Computed values

r2SCAN + SOC run on AuDyGe (P6_3mc), CB electrons (remark: The undoped crystal's own electrons and holes change the coefficient by 10 μV/K or more up to 10²¹ per cm³ at 300 K, up to 10²¹ at 600 K and up to 10²¹ at 900 K, and the second set's often at heavier doping and lower temperature too. Those values hang on the overlap, and on giving electrons and holes the same relaxation time. r2SCAN can close a real gap. In the DFT code and without spin-orbit coupling, HSE06 gives these bands no gap) finished: Seebeck coefficient at 600 K (doping 1e+18 per cm³) = -27 μV/K, Seebeck coefficient at 600 K (doping 1e+19 per cm³) = -28 μV/K, Seebeck coefficient at 600 K (doping 1e+20 per cm³) = -41 μV/K, Seebeck coefficient at 600 K (doping 1e+21 per cm³) = -87 μV/K
DFT (LDA) run on GaOSc2Ti (P4/mmm) (remark: doubtful: it includes the strain energy of another functional's geometry) finished: formation energy = -1.64 eV/atom
DFT-r2SCAN run on NbPd6Sb (P4/mmm) finished: states at the Fermi level = 0.60 per eV per atom
r2SCAN+rVV10 run on rhombohedral NaTmS2(0001) deposited on tetragonal CuGaSe2(101) finished: work of separation = 0.261 J/m², shortest distance across = 2.90 Å, interface dipole = -0.838 eV
DFT-r2SCAN run on K4O5S2V2 (C2/m) finished: electron density of states mass = 2.2 m_e, effective density of conduction states at 300 K = 8.4e+19 per cm³, distance to the next conduction band = 0.65 eV, hole mass = 3.8 m_e, hole density of states mass = 5.7 m_e, effective density of valence states at 300 K = 3.4e+20 per cm³
DFT-PBEsol run on HgPb5SSe5 (R3) finished: volume = 33.2 Å³/atom
r2SCAN+D3(BJ) run on TaO2 (P-3m1) finished: lowest optical phonon at the zone centre (negative if imaginary) = 326.8 cm⁻¹
DFT-HSE06 run on AmAs3Zn3 (P6_3/mmc) finished: calculated band gap = 0.00 eV
DFT-r2SCAN run on AlPd3Sr2Zn4 (P-4m2) finished: colour CIELAB (L*) = 86, colour CIELAB (a*) = -2, colour CIELAB (b*) = 9, colour CIELAB (C*) = 9
DFT-r2SCAN run on YMgB4 (Pbam) finished: reflectance (450 nm) = 34 %, reflectance (550 nm) = 37 %, reflectance (633 nm) = 41 %, reflectance (650 nm) = 42 %
DFT (LDA) run on F8Ge2Sn (C2/m), two-dimensional (2D) nanosheet, 1 layer (remark: doubtful: it includes the strain energy of another functional's geometry) finished: formation energy = -2.42 eV/atom
vdW-DF3-opt2 run on OPdS2Sr (Cmcm) finished: density of states within about 0.2 eV of the Fermi level = 0.470 states/eV per atom
DFT-r2SCAN run on Cs2SnCl4Br2 (I4/mmm) finished: electron effective mass = 0.53 m_e
DFT-r2SCAN run on CuSe3SnY (Cmcm) finished: energy above hull = 47 meV/atom, cohesive energy = 4.21 eV/atom, density = 5.92 g/cm³, formation energy with spin-orbit coupling = -1.066 eV/atom
DFT-r2SCAN run on AlGePd5 (P4/mmm) finished: states at the Fermi level per eV per atom of its element (Pd 4d) = 0.16, states at the Fermi level per eV per atom of its element (Al 3p) = 0.18, states at the Fermi level per eV per atom of its element (Ge 4s) = 0.039, states at the Fermi level per eV per atom of its element (Ge 4p) = 0.37
DFT-r2SCAN run on Pd3SnTi (Cmcm) finished: electrons per atom (filled shells, Sn 5p) = 2.9, band centre from the Fermi level (filled shells, Sn 5p) = -3.78 eV